Computed values

With optB88-vdW, we obtain for rhombohedral Ga2SeTe2 in R-3m, no. 166 a formation energy of -0.27 eV per atom.

With r²SCAN with spin–orbit coupling, we obtain for monoclinic NaScCr2O8·2H2O in C2/c, no. 15 a valence spin splitting of 0.00 meV, a valence spin splitting coefficient α of 0.00 eV Å, a conduction spin splitting of 0.00 meV and a conduction spin splitting coefficient α of 0.00 eV Å.

Calculations on a substitutional F impurity at the S site in monoclinic Sr3B2S6 in C2/c, no. 15 (8f site at (0.22, 0.31, 0.78), most favorable growth conditions for the defect) with r²SCAN with HSE06 band edges yield a formation energy with Fermi level at valence band top (charge +1) of -0.43 eV, a formation energy with Fermi level at valence band top (charge 0) of 1.97 eV and a formation energy with Fermi level at valence band top (charge -1) of 5.22 eV.

Calculations on tetragonal AgPdCa2 in P4/mmm, no. 123 with r2SCAN yield an electrons per atom (filled shells, Pd 4d) of 9.7, a band centre from the Fermi level (filled shells, Pd 4d) of -2.84 eV, an electrons per atom (filled shells, Ag 4d) of 9.9 and a band centre from the Fermi level (filled shells, Ag 4d) of -5.12 eV.